Task: estimate the rev-vdW-DF2 result for BaZn2As2 [P4/mmm] (remark: doubtful).
Answer: N(E) within ~0.2 eV of E_F 0.297 states/eV per atom